Calculated properties

yttrium mononitride in P6_3/mmc, hexagonal
functional: r2SCAN meta-GGA
G: 55.4 GPa
E-modulus: 146 GPa
Poisson's ratio (μ): 0.32
mass per unit volume: 4.98 g cm⁻³
modulus of hydrostatic compression: 137 GPa
universal elastic anisotropy index: 3.7
measured: YN (Fm-3m): density = 5.89 g/cm³ (X-ray density)

LiPa3O8 in P-6, hexagonal
functional: r2SCAN meta-GGA
G: 42 GPa
E-modulus: 117 GPa